DFT results

Ag$_5$Pd$_3$ in C2/m, monoclinic
functional: EAM (force field)
conventional cell volume (16 atoms): 257.2 Å³

Sr11CdV24O72 in Pm
functional: r²SCAN
volume of the unit cell: 1336 Å³
number of atoms in the cell: 108

LaIrSi$_2$ in Cmcm, orthorhombic
functional: r²SCAN
volume of the unit cell: 311.4 Å³
number of formula units Z: 4
volume per atom: 19.46 Å³

Ge$_3$SeTe$_2$ in P3m1, trigonal
functional: PET-MAD-S 1.6 (machine-learned potential)
conventional cell volume (Z = 1): 158.6 Å³

NaCl-type LiBr
functional: PET-MAD-S 1.6 (machine-learned potential)
unit cell volume (Z = 4): 163.6 Å³

La$_3$RuSb in Pm$\bar{3}$m, cubic
functional: GGA-PBEsol
cell volume (Z = 1): 153.3 Å³

CaGe$_2$ in Cmmm, orthorhombic
functional: GGA-PBEsol
unit-cell volume: 135.3 Å³
number of formula units Z: 2

Cs2AgCuTe2 in P-6m2
functional: PET-MAD-S 1.6 (machine-learned potential)
cell volume V (6 atoms): 215.8 Å³
volume per atom: 35.97 Å³

Pd$_2$In$_3$ in P6$_3$/mmc, hexagonal
functional: PET-OMat-S (machine-learned potential)
unit cell volume: 221.8 Å³
number of atoms in the cell: 10
volume per atom: 22.18 Å³

TaAl in P6$_3$/mmc, hexagonal
functional: GGA-PBEsol
volume of the unit cell: 67.39 Å³
number of formula units Z: 2

BeHgSn$_2$As$_4$ in I$\bar{4}$2m, tetragonal
functional: r²SCAN
conventional cell volume: 400.7 Å³
number of atoms in the cell: 16

LuNbN2 in P63/mmc
functional: MS2
cell volume: 93.04 Å³
number of atoms in the cell: 8